Computed values

Be2SrAs2 in P-3m1
functional: r2SCAN meta-GGA
volume per atom: 19.2 A^3/atom

tetragonal ZrRu4Al3 in P4/mmm, No. 123
functional: r2SCAN meta-GGA
Zr 4d orbital occupancy per atom: 2.9
occupied Zr 4d band centre relative to E_F: -2.67 eV
Ru 4d orbital occupancy per atom: 7.5
occupied Ru 4d band centre relative to E_F: -2.05 eV
Al 3p orbital occupancy per atom: 2.0
occupied Al 3p band centre relative to E_F: -3.29 eV